First-principles data

1. TaW2Ti4Cu2 (C2/m), on the lattice of TaW2Ti4Mo2: DFT-r2SCAN mean nearest-neighbour distance 2.670 Å, average of the 14 shortest interatomic distances from the Cu site 2.957 Å
2. Ti3B3N (Cmcm), (001) surface, 4.5 Å film: DFT-r2SCAN mean nearest-neighbour distance 1.919 Å, vertical distance between the film's topmost and bottommost nuclei 3.116 Å, minimum interatomic distance 1.693 Å
3. InGa5P6 (P-4m2), with the lattice vectors of InGa5As6: DFT-r2SCAN mean nearest-neighbour distance 2.474 Å, average of the 4 shortest interatomic distances from the P site 2.487 Å
4. ordered YAgSe0.75S0.25Te (Pm), shear strain of +3.6% between the [001] and [010] directions: DFT-HSE06 mean nearest-neighbour distance 2.813 Å, shortest center-to-vertex distance in the Se coordination polyhedron 2.762 Å, distance from selenium to the furthest atom in its first coordination sphere 3.414 Å
5. YAlO2S (P4mm), -3.6% biaxial (001) strain at constant perpendicular cell length: DFT-HSE06 mean nearest-neighbour distance 1.999 Å, shortest center-to-vertex distance in the Al coordination polyhedron 1.836 Å, distance from aluminum to the furthest atom in its first coordination sphere 1.836 Å
6. AgInHfS3(110) surface (Cmcm), film thickness 10.5 Å: DFT-r2SCAN mean nearest-neighbour distance 2.504 Å, vertical distance between the film's topmost and bottommost nuclei 9.773 Å, minimum interatomic distance 2.365 Å
7. Cu3Sn(11-20) surface (P6_3/mmc), film thickness 5.5 Å: DFT-r2SCAN mean nearest-neighbour distance 2.452 Å, vertical distance between the film's topmost and bottommost nuclei 4.132 Å, minimum interatomic distance 2.412 Å
8. ordered MgAl0.5Ga1.5O4 (R-3m), shear strain of +1.5% between the [11-20] and [1-100] directions: DFT-r2SCAN mean nearest-neighbour distance 1.948 Å, shortest center-to-vertex distance in the Al coordination polyhedron 1.932 Å, distance from aluminum to the furthest atom in its first coordination sphere 1.936 Å
9. BaNi2Ga2(100) surface (I4/mmm), film thickness 6.2 Å: DFT-r2SCAN mean nearest-neighbour distance 2.565 Å, vertical distance between the film's topmost and bottommost nuclei 4.515 Å, minimum interatomic distance 2.353 Å
10. alpha-SnO (P4/nmm), two-dimensional crystal, 1-layer: r²SCAN+D3(BJ) mean nearest-neighbour distance 2.222 Å, thickness between the outermost atoms 2.360 Å, a-axis lattice constant 3.767 Å
11. α-HoSF(100) surface, film thickness 5.6 Å: DFT-PBEsol mean nearest-neighbour distance 2.425 Å, vertical distance between the film's topmost and bottommost nuclei 5.757 Å, minimum interatomic distance 2.190 Å
12. chalcopyrite ZnGeP2, +1% biaxial (110) strain at constant perpendicular cell length: DFT-r2SCAN mean nearest-neighbour distance 2.352 Å, shortest center-to-vertex distance in the Zn coordination polyhedron 2.373 Å, distance from zinc to the furthest atom in its first coordination sphere 2.382 Å
13. AlP (P42/mnm), on the lattice of AlAs: DFT-HSE06 mean nearest-neighbour distance 2.453 Å, average of the 4 shortest interatomic distances from the P site 2.461 Å
14. K2CdSnS4(100) surface (I-4), film thickness 14.5 Å: DFT-HSE06 mean nearest-neighbour distance 2.607 Å, vertical distance between the film's topmost and bottommost nuclei 13.15 Å, minimum interatomic distance 2.311 Å
15. Ag2TeO3(001) surface (P2_1/c), film thickness 7.2 Å: DFT-r2SCAN mean nearest-neighbour distance 2.019 Å, vertical distance between the film's topmost and bottommost nuclei 5.936 Å, minimum interatomic distance 1.864 Å
16. IrSnTe4 (C2/m), uniaxially strained by +4.5% along [001], zero transverse strain: DFT-r2SCAN mean nearest-neighbour distance 2.748 Å, shortest center-to-vertex distance in the Sn coordination polyhedron 3.004 Å, distance from tin to the furthest atom in its first coordination sphere 3.032 Å
17. KCa2InCl6 (R3), with the lattice vectors of KCa2InBr6: DFT-r2SCAN mean nearest-neighbour distance 2.872 Å, mean first-shell distance at the Cl site 3.000 Å
18. GaB2As3 (Imm2), with the lattice vectors of GaB2P3: DFT-HSE06 mean nearest-neighbour distance 2.037 Å, mean first-shell distance at the As site 2.003 Å
19. NiGe (P63/mmc), on the lattice of NiSn: DFT-r2SCAN mean nearest-neighbour distance 2.563 Å, average of the 6 shortest interatomic distances from the Ge site 2.604 Å
20. VAu4 (C2/m), +3% biaxial (100) strain at constant perpendicular cell length: DFT-r2SCAN mean nearest-neighbour distance 2.886 Å, shortest center-to-vertex distance in the V coordination polyhedron 2.906 Å, distance from vanadium to the furthest atom in its first coordination sphere 2.965 Å
21. graphite (C) (P63/mmc), +3% shear strain between [11-20] and [0001]: r²SCAN+rVV10 mean nearest-neighbour distance 1.418 Å, shortest center-to-vertex distance in the C coordination polyhedron 1.418 Å, distance from carbon to the furthest atom in its first coordination sphere 1.418 Å
22. dehydroxylated pyrophyllite (Al2Si4O11), two-dimensional crystal, 1-layer: HSE06+D3 mean nearest-neighbour distance 1.627 Å, thickness between the outermost atoms 6.784 Å, a-axis lattice constant 5.302 Å, b lattice parameter 8.931 Å
23. Ta3WMn2, (101) film, about 12 Å thick ({310} on the underlying cubic axes), with Co for the outermost Mn: DFT-PBEsol mean nearest-neighbour distance 2.583 Å, thickness between the outermost atoms 10.47 Å, separation between a replacement atom and the closest atom in the rest of the thin film 2.464 Å
24. tetradymite-type Bi2Te2Se (R-3m), +1.5% uniaxial strain along [1-100], other dimensions held: HSE06+D3 mean nearest-neighbour distance 3.045 Å, shortest center-to-vertex distance in the Se coordination polyhedron 3.094 Å, distance from selenium to the furthest atom in its first coordination sphere 3.105 Å